Simulation summary

DFT-PBEsol run on Cr2Ir [Fd-3m] finished: unit cell volume = 287.9 Å³, number of formula units Z = 8, volume per atom = 11.99 Å³
PET-OMat-S (machine-learned potential) run on tetragonal Al₄Sr [No. 139] finished: unit cell volume (Z = 2) = 223.3 Å³
DFT (LDA) run on cubic scandium [No. 225] finished: unit cell volume = 89.44 Å³, number of atoms in the cell = 4
DFT-HSE06 run on tetragonal Nb₂Ti₂SrO₆ [No. 123] finished: unit cell volume = 132.7 Å³, number of formula units Z = 1
DFT-r2SCAN run on orthorhombic calcium orthostannate [No. 55] finished: unit cell volume (Z = 2) = 182.3 Å³, volume per atom = 13.02 Å³
DFT-r2SCAN run on tetragonal Al₅MgSc₂ [No. 123] finished: unit cell volume = 142.4 Å³, number of formula units Z = 1
DFT (LDA) run on Y2Sc2AlInN6 [P2/m] finished: unit cell volume (12 atoms) = 142.1 Å³
r2SCAN+rVV10 run on monoclinic MgCsPS₄ [No. 11] finished: unit cell volume (14 atoms) = 350.4 Å³
DFT-r2SCAN run on orthorhombic AlIrS [No. 31] finished: unit cell volume = 97.75 Å³, number of atoms in the cell = 6
MACE-MPA-0 (machine-learned potential) run on CuAl2-type NiTa₂ finished: unit cell volume = 188.9 Å³, number of atoms in the cell = 12, volume per atom = 15.74 Å³
PBE+D4 run on cubic Zn₅Ca [No. 216] finished: unit cell volume (Z = 4) = 418.7 Å³
PBE+rVV10L run on tetragonal NbHfO₄ [No. 115] finished: unit cell volume (6 atoms) = 65.85 Å³